DFT results

formula & symmetry & case & functional & remark & result \\
\hline
Bi2O2Te0.625Se0.375 & I4/mmm & random alloy & HSE06 & The cell didn't keep the structure that is given, since the atoms of one kind of site moved 0.09 Å together, so its values are those of a distorted form & theoretical band gap 0.8 eV \\
NiZr(BO3)2 & R-3 & - & r²SCAN & - & largest atomic moment 1.69 μB; magnetisation 0.00 T; lead of parallel spins over the best other order -2 meV per magnetic atom \\
Pd$_{13}$MgCa$_{2}$Si$_{2}$ & #160 & - & r²SCAN & - & density 8.56 g/cm³; energy above competing phases 69 meV/atom; cohesive energy 4.37 eV/atom; states at Fermi level 0.36 per eV per atom \\
Sn$_{2}$HgAg$_{2}$Br$_{6}$ & #2 & - & r2SCAN+rVV10 & - & formation energy -0.6 eV per atom \\
NpAc$_{2}$K$_{2}$S$_{6}$ & #12 & - & r2SCAN+rVV10 & - & field gradient Vzz (K) -1.08 ×10²¹ V/m²; field gradient's asymmetry (K) 0.13; quadrupole coupling size (K) 1.58 MHz; highest NQR line (K) 0.790 MHz; field gradient Vzz (Ac) 20.3 ×10²¹ V/m²; field gradient's asymmetry (Ac) 0.10 \\
CuLuCaSe$_{3}$ & #63 & - & r²SCAN & - & field gradient Vzz (Ca) -1.34 ×10²¹ V/m²; field gradient's asymmetry (Ca) 0.71; quadrupole coupling size (Ca) 1.32 MHz; highest NQR line (Ca) 0.268 MHz; field gradient Vzz (Lu) 4.35 ×10²¹ V/m²; field gradient's asymmetry (Lu) 0.12 \\
YNiSi3 & Cmmm & - & r²SCAN & - & mean linear thermal expansion at 300 K in the full quasi-harmonic approximation by r2SCAN 9.7 10⁻⁶/K; share of the positive part of the expansion at 300 K that modes with a negative Grüneisen parameter cancel, by r2SCAN 0.00 % \\
KCaZnF6 & Imma & - & r²SCAN & - & mean Bader charge (K) 0.92 e; mean Bader charge (Ca) 1.70 e; mean Bader charge (Zn) 1.72 e; mean Bader charge (F) -0.72 e \\
Sc$_{3}$GeS$_{2}$ & #71 & - & HSE06 & - & theoretical band gap 0.0 eV \\
Zr4TiN5 & C2/m & - & r²SCAN & - & mean distance from the N site to its first shell of neighbours 2.226 Å \\
InRhNb & #194 & - & r²SCAN & - & width of hyperbolic range 0.00 eV; mean interband ε2 from 800 to 2500 nm 35 \\
RbLaW2O8 & C2/m & V on W's site, site 4i at 0.3 0 0.07, in the growth that favours it most & r2SCAN with HSE06 band edges & - & formation energy with Fermi level at valence band top (charge +2) -0.85 eV; formation energy with Fermi level at valence band top (charge 0) 2.10 eV; formation energy with Fermi level at valence band top (charge -1) 3.24 eV; formation energy with Fermi level at valence band top (charge -2) 7.74 eV \\
Au$_{3}$Yb & #59 & - & r²SCAN & - & resistivity times mean free path along worst axis 16.1 ×10⁻¹⁶ Ω m² \\
Ti2TaRu4Al & R3m & neutral Ti-on-Al antisite, 32-atom cell & r²SCAN & - & largest shift of a host atom 0.039 Å \\
SrTi(PO4)2 & C2/c & (100) facet, terminated by half a layer of Sr, with O beneath, from the bulk band edges & HSE06 & - & surface ionization energy 5.7 eV \\
ZnCsSbCl$_{6}$ & #149 & - & HSE06 & - & theoretical band gap 4.2 eV \\
CdAg$_{2}$SiSSe$_{3}$ & #8 & - & r²SCAN & - & bulk modulus 55 GPa \\
Mg2SeS & P-4m2 & temperature: 300 & Boltzmann equation in the hybrid HSE06 & - & mean lattice thermal conductivity at 300 K by the Boltzmann equation in HSE06 20.26 W/(m K); lattice thermal conductivity in HSE06 at 300 K in the worst direction 17.4 W/(m K); ratio of the best direction's lattice thermal conductivity to the worst's at 300 K by the Boltzmann equation in HSE06 1.25; mean width of the phonons, as a share of their frequency, at 300 K by the Boltzmann equation in HSE06 0.72 %; share of the lattice thermal conductivity that is tunnelling between modes at 300 K by the Boltzmann equation in HSE06 0.40 % \\
BaNiCuSi & P63mc & - & r²SCAN & - & permittivity at 633 nm (ε1) -3.6; permittivity at 633 nm (ε2) 10 \\
Cu$_{2}$Sb & #129 & - & r²SCAN & - & interband ε2 (3 eV) 16; interband ε2 (5 eV) 7.5 \\
SnPb$_{7}$S$_{6}$Se$_{2}$ & #10 & - & PBE0 & doubtful: the k-points may have missed a band edge, or a crossing of bands & theoretical band gap 1.2 eV \\
Sr$_{2}$OBr$_{2}$ & #72 & - & r2SCAN+rVV10 & - & theoretical least direct gap 3.95 eV \\
amorphous Bi63Pb37 oxide & - & - & r2SCAN+rVV10 & a learned potential made the glass & density 8.38 g/cm³ \\
UBrClF & R3m & - & r2SCAN+rVV10 & - & nearest neighbours (U–F) 2.40 Å; nearest neighbours (Cl–F) 2.95 Å; nearest neighbours (U–Br) 3.10 Å \\
(1 0 0) IrRhHfMg surface & #216 & a half-occupied layer of RhIr termination above MgHf & r²SCAN & - & tensile surface stress averaged over directions 1.0 N/m \\
Ga$_{2}$CaSb$_{2}$ & #194 & - & r2SCAN+rVV10 & - & resistivity times mean free path along worst axis 374 ×10⁻¹⁶ Ω m² \\
PdAu2F6 & P-1 & - & r2SCAN + SOC & The undoped crystal's own electrons and holes change the coefficient by 10 μV/K or more up to 10²⁰ per cm³ at 600 K and up to 10²¹ at 900 K, and the second set's often at heavier doping and lower temperature too. Those values, of which some even have their sign reversed, hang on the gap, and on giving electrons and holes the same relaxation time. r2SCAN usually makes a gap too narrow. HSE06 gives these bands a gap of 1.90 eV; The holes are so heavy that they may hop rather than move in bands, which the calculation assumes & undoped carriers of each sign (300 K) 1.6e+16 per cm³; undoped carriers of each sign (600 K) 7.3e+18 per cm³; undoped carriers of each sign (900 K) 6.8e+19 per cm³ \\
HfNF & #11 & partner: Cu(001) & r2SCAN+rVV10 & - & work of adhesion to Cu(001) by r2SCAN+rVV10 0.40 J/m²; wetting ratio with Cu(001) by r2SCAN+rVV10 0.10; energy of the interface with Cu(001) by r2SCAN+rVV10 2.38 J/m² \\
bixbyite In$_{2}$O$_{3}$ & #206 & Ga–vacancy defect pair ($\mathrm{Ga_{In}}$–$\mathrm{V_{In}}$) & PBE0 & Ga_In–v_In(+2) can rearrange into a lower defect; the host may rearrange around Ga_In–v_In(+2); v_In(+2) can rearrange into a lower defect; the host may rearrange around v_In(+2) & binding energy (positive if they attract) (Ga_In(0) + v_In(+2) → Ga_In–v_In(+2)) 0.41 eV \\
cubic BAs & F-43m & vacancy of As next to interstitial H & HSE06 & v_As–H_i(-1) can rearrange into a lower defect; v_As–H_i can rearrange into a lower defect; v_As(-1) can rearrange into a lower defect & binding energy (positive if they attract) (Fermi level at the conduction band's bottom) 3.13 eV \\
Ir$_{3}$Cr & #221 & - & r²SCAN & - & magnetic moment 0.3 μB per atom \\
La4P2SeBr & P2/m & - & r2SCAN+rVV10 & - & states at the Fermi level 0.43 per eV per atom \\